DFT results

| Compound | Symmetry | Theory | Remark | Net magnetic moment [μB/formula unit] |
|---|---|---|---|---|
| Tl₈SeS₇O₂₄F₈ | Cm | HSE06 | - | 0.00 |
| RbK₂TiCl₆ | R-3 | LDA | another spin order may be lower | 1.0 |
| PbCdMn2F8 | Cmmm | r²SCAN+U | - | 0.00 |
| AuGaHfO₃ | Pbca | r²SCAN | - | 0.00 |
| Sr₂₁Zn₄₁Si₃P₄₀ | P3 | LAK | - | 0.00 |
| CuMnO₂ | P-1 | LDA+U | - | 0.00 |
| C14H26Cl8Cu2N4O2 | P-1 | r²SCAN+rVV10 | - | 0.00 |
| Ba2MnTe3 | Pnma | SCAN | - | 0.00 |
| CoSnO3 | R-3 | r²SCAN | other calculations of this phase find no net moment | 3.0 |
| Cu16Cd7GeSi8Se24S8 | Cm | r²SCANh | - | 0.00 |
| Zr₃B₄C | P6₃/mmc | r²SCAN | - | 0.00 |
| Ti₂Cu₂GeSi | I4mm | r²SCAN | - | 0.00 |